First-principles data

| Formula | Symmetry | System | Theory | Cleavage energy [J/m²] |
|---|---|---|---|---|
| silicon monoselenide | Cmc2<sub>1</sub>, no. 36 | two-dimensional crystal, thickness 1 layer | r2SCAN+D3(BJ) | 0.28 |
| silver tetrachloroaurate | C2/c, no. 15 | two-dimensional crystal, 2 layers thick | HSE06+D3 | 0.17 |
| BaFSbSe<sub>2</sub> | P2<sub>1</sub>/c, no. 14 | two-dimensional crystal, 2 layers thick | HSE06+D3 | 0.24 |
| Se<sub>8</sub>SnTi<sub>2</sub>Zr | P2/m, no. 10 | two-dimensional crystal, thickness 1 layer | rev-vdW-DF2 | 0.35 |
| beta-TeI | C2/m | sheet, 2 layers | PET-MAD-S 1.6+D3(BJ) (machine-learned potential) | 0.24 |
| AsClSe | P6<sub>3</sub>mc, no. 186 | two-dimensional crystal, 5 layers thick | rVV10 | 0.58 |
| MgO<sub>3</sub>Sn<sub>2</sub> | Pmmn, no. 59 | two-dimensional crystal, 2 layers thick | HSE06+D3 | 0.32 |
| α-TiCl3 | R-3 | sheet, 2 layers | rev-vdW-DF2 | 0.24 |